First-principles data

K2NaCu2Cl6 (C2/m) by r²SCAN+rVV10 => conventional cell volume 566.9 Å³, number of formula units Z 2
orthorhombic CsClF2 (Pnnm, #58) by GGA-PBEsol => conventional cell volume (8 atoms) 209.2 Å³
tetragonal CuNiHf4 (I422, #97) by r²SCAN => conventional cell volume (12 atoms) 216.1 Å³
monoclinic Al2Cu2SeS3 (C2, #5) by r²SCAN => conventional cell volume 305.3 Å³, number of formula units Z 2, volume per atom 19.08 Å³
titanite-type NaFeAsO4F by r²SCAN+U => conventional cell volume (Z = 4) 388.5 Å³
orthorhombic BAl3P2As2 (Pmm2, #25) by SevenNet-l3i5 (machine-learned potential) => conventional cell volume (Z = 1) 154.5 Å³
monoclinic CGe2Pb2Si3 (C2, #5) by HSE => conventional cell volume (Z = 2) 347.3 Å³
trigonal Mo2W (P-3m1, #164) by GGA-PBE => conventional cell volume (Z = 1) 47.64 Å³, volume per atom 15.88 Å³